Within DFT (r2SCAN), FrRbHfF₆ (Cm, no. 8) is found to have a heat of formation of -3.65 eV per atom.
Ca(IO₃)₂ (P2₁/c, no. 14) was studied in r²SCAN+rVV10, where its heat of formation equals -1.15 eV per atom. As measured, Ca(IO3)2 (lautarite, P21/c) has a formation enthalpy of -1003 kJ/mol (298.15 K).
Sc₄N₂S₃ (C2/m, no. 12) was studied in r²SCAN+rVV10, where its heat of formation equals -2.18 eV per atom.
Hf₃SiO₈ (Amm2, no. 38) was studied in DFT (LDA) (remark: doubtful: it includes the strain energy of another functional's geometry), where its heat of formation equals -3.60 eV per atom.
K₆MnSe₄ (P6₃mc, no. 186) was studied in r²SCAN+rVV10, where its heat of formation equals -1.31 eV per atom.
BaLi₅ (P6/mmm, no. 191) was studied in DFT-PBE, where its heat of formation equals -0.01 eV per atom.
GdYN₂ (R3̄m, no. 166) was studied in DFT (r2SCAN), where its heat of formation equals -1.87 eV per atom.
RhTe₂ (Pa3̄, no. 205) was studied in DFT (r2SCAN), where its heat of formation equals -0.43 eV per atom.
Within DFT (r2SCAN), CsIn3O5 (P2/m) is found to have a heat of formation of -1.70 eV per atom.
ThRe2Si2 (I4/mmm) was studied in DFT (r2SCAN), where its heat of formation equals -0.51 eV per atom.
KAuSe₂ (P4/mbm, no. 127) was studied in hybrid DFT (HSE06), where its heat of formation equals -0.64 eV per atom.
ordered Sr₀.₅Ca₀.₅Se₀.₅S₁.₅ (C2, no. 5) was studied in HSE06+D3, where its heat of formation equals -1.61 eV per atom.
Within DFT-PBE, Li₂IrAl (F4̄3m, no. 216) is found to have a heat of formation of -0.47 eV per atom.
CaNi2Si (Cmcm) was studied in DFT (r2SCAN), where its heat of formation equals -0.51 eV per atom.
Within hybrid DFT (HSE06), Ca₂(CN₂)F₂ (P1̄, no. 2) is found to have a heat of formation of -2.20 eV per atom.
Within DFT-PBEsol, Ti₃AlC₂ MAX phase is found to have a heat of formation of -0.83 eV per atom.
Within DFT (r2SCAN), MgNiAs (F4̄3m, no. 216) (remark: doubtful: it includes the strain energy of another functional's geometry) is found to have a heat of formation of -0.47 eV per atom.
CuCr2O4 (I41/amd) was studied in hybrid DFT (HSE06), where its heat of formation equals -1.89 eV per atom. Experiment gives it a formation enthalpy of -1293 kJ/mol (298 K).
LiYSiO₄ (I4̄, no. 82) was studied in hybrid DFT (HSE06), where its heat of formation equals -3.04 eV per atom.
TlYb₂F₆ (I4̄2m, no. 121) was studied in DFT (r2SCAN), where its heat of formation equals -3.66 eV per atom.
NaLaTe₂ (R3̄m, no. 166) was studied in r²SCAN+rVV10, where its heat of formation equals -1.65 eV per atom.
LaYO₃ (P6̄m2, no. 187) was studied in DFT-PBE, where its heat of formation equals -3.20 eV per atom.
Within DFT (r2SCAN), BaHgO₂ (R3̄m, no. 166) is found to have a heat of formation of -1.78 eV per atom.
Within r²SCANh, Ba2BiO3I (R3) is found to have a heat of formation of -2.07 eV per atom.
Within r²SCAN+D4, Cd₇Se₆Br₂ (P4̄m2, no. 115) is found to have a heat of formation of -0.79 eV per atom.
Within DFT (LDA), TiSiO₄ (P6₃mc, no. 186) (remark: doubtful: it includes the strain energy of another functional's geometry) is found to have a heat of formation of -3.18 eV per atom.
Within PW91, TiTaSiGe (Pmmn, no. 59) (remark: doubtful: it includes the strain energy of another functional's geometry) is found to have a heat of formation of -0.33 eV per atom.
Within DFT (r2SCAN), CsRbPtAs₂ (I4/m, no. 87) is found to have a heat of formation of -0.57 eV per atom.
Within DFT (r2SCAN), MgCdZnP₂ (P3m1, no. 156) is found to have a heat of formation of -0.40 eV per atom.
Within DFT (r2SCAN), BiP (Cmc21) is found to have a heat of formation of 0.12 eV per atom.
Within DFT (r2SCAN), LiMnSe2 (P-6m2) is found to have a heat of formation of -0.89 eV per atom.
CoScO₃ (R3c, no. 161) was studied in DFT (r2SCAN), where its heat of formation equals -2.50 eV per atom.